DFT results

tetragonal Sc₃CuAl₂ (space group P4/mmm) was studied in HSE06, where its cell volume equals 112.5 Å³ and its number of formula units Z equals 1.